Gd₂MoO₃(SeO₃)₃ (space group No. 2), gadolinium-155 Mössbauer spectra / r2SCAN / mean IS (vs. SmPd₃ source) 0.58 mm/s
Gd₂H₂I₃Cl (space group No. 156), gadolinium-155 Mössbauer spectra / r2SCAN+rVV10 / mean IS (vs. SmPd₃ source) 0.63 mm/s